Simulation summary

Q: What does PBEsol+DMFT give for Ag2 Cu1 Ni4 in Cmcm, orthorhombic?
A: The coefficient of the T-linear term in the electronic heat capacity is 84.28 mJ/(mol K²).

Q: What does PBEsol+DMFT give for ordered Ba0.5Sr0.5RuO3 in P63/mmc, hexagonal?
A: The coefficient of the T-linear term in the electronic heat capacity is 18.850 mJ/(mol K²).